* monoclinic RbAgHfSeS2 (P2_1/m, #11): r²SCAN+rVV10 shifted to the HSE06 gap theoretical onset above band gap 0.52 eV, onset of direct absorption at 10 per μm 2.88 eV, direct absorption at 589 nm 0.21 per μm, efficiency of an ideal solar cell 0.5 μm thick by direct absorption 13.1 %
* triclinic NaCu2HfCl8 (P-1, #2): r²SCAN+rVV10 shifted to the HSE06 gap theoretical onset above band gap 0.00 eV, onset of direct absorption at 10 per μm 1.02 eV, direct absorption at 589 nm 0.44 per μm, efficiency of an ideal solar cell 0.5 μm thick by direct absorption 21.6 %
* tetragonal Zr2FePdSb2 (I-42d, #122): r²SCAN shifted to the HSE06 gap theoretical onset above band gap 0.68 eV, onset of direct absorption at 10 per μm 1.97 eV, direct absorption at 589 nm 21 per μm, efficiency of an ideal solar cell 0.5 μm thick by direct absorption 15.1 %
* tetragonal RbK2OI (P4/mmm, #123): r²SCAN+rVV10 shifted to the HSE06 gap theoretical onset above band gap 0.20 eV, onset of direct absorption at 10 per μm 4.64 eV, direct absorption at 589 nm 0.51 per μm, efficiency of an ideal solar cell 0.5 μm thick by direct absorption 16.6 %
* monoclinic KCoVSe3 (P2_1/m, #11): r²SCAN shifted to the HSE06 gap theoretical onset above band gap 0.08 eV, onset of direct absorption at 10 per μm 1.30 eV, direct absorption at 589 nm 35 per μm, efficiency of an ideal solar cell 0.5 μm thick by direct absorption 29.4 %
* C16H10Se4 (P21/c): r²SCAN+rVV10 shifted to the HSE06 gap theoretical onset above band gap 0.15 eV, onset of direct absorption at 10 per μm 2.40 eV, direct absorption at 589 nm 2.4 per μm, efficiency of an ideal solar cell 0.5 μm thick by direct absorption 20.9 %
* orthorhombic bismuth telluride (Bi2Te3) (Fmm2, #42): r²SCAN+rVV10 shifted to the HSE06 gap theoretical onset above band gap 0.48 eV, onset of direct absorption at 10 per μm 1.63 eV, direct absorption at 589 nm 54 per μm, efficiency of an ideal solar cell 0.5 μm thick by direct absorption 19.2 %
* monoclinic SbTeAt (C2/m, #12): r²SCAN shifted to the HSE06 gap + spin-orbit coupling theoretical onset above band gap 0.00 eV, onset of direct absorption at 10 per μm 1.10 eV, direct absorption at 589 nm 40 per μm, efficiency of an ideal solar cell 0.5 μm thick by direct absorption 15.5 %
* orthorhombic Na2GeP2 (Ibam, #72): r²SCAN shifted to the HSE06 gap theoretical onset above band gap 0.69 eV, onset of direct absorption at 10 per μm 2.51 eV, direct absorption at 589 nm 0.63 per μm, efficiency of an ideal solar cell 0.5 μm thick by direct absorption 13.6 %
* trigonal BaAlRuO6 (P312, #149): r²SCAN shifted to the HSE06 gap theoretical onset above band gap 0.08 eV, onset of direct absorption at 10 per μm 2.37 eV, direct absorption at 589 nm 8.7 per μm, efficiency of an ideal solar cell 0.5 μm thick by direct absorption 25.2 %
* monoclinic Sr3La2UAs6 (C2/m, #12): r²SCAN+rVV10 shifted to the HSE06 gap theoretical onset above band gap 0.06 eV, onset of direct absorption at 10 per μm 1.58 eV, direct absorption at 589 nm 36 per μm, efficiency of an ideal solar cell 0.5 μm thick by direct absorption 30.6 %
* monoclinic Ba3ScAs3 (P2_1/c, #14): r²SCAN+rVV10 shifted to the HSE06 gap theoretical onset above band gap 0.03 eV, onset of direct absorption at 10 per μm 2.09 eV, direct absorption at 589 nm 11 per μm, efficiency of an ideal solar cell 0.5 μm thick by direct absorption 22.9 %